Simulation summary

Task: estimate the r2SCAN+U result for KCoIO₆ (space group Imma).
Answer: total spin moment 0.00 μB/formula unit

Task: estimate the DFT-r2SCAN result for Zr₃Nb₂Sn₂Si (space group Ima2).
Answer: net moment per formula unit 0.00 μB

Q: What does DFT-r2SCAN give for Ti₄GeSb₂ (space group I4/mcm)?
A: The magnetic moment is 0.00 μB per formula unit.

Task: estimate the r2SCAN+rVV10 result for ScZrN₂ (space group P4/mmm).
Answer: net moment per formula unit 0.00 μB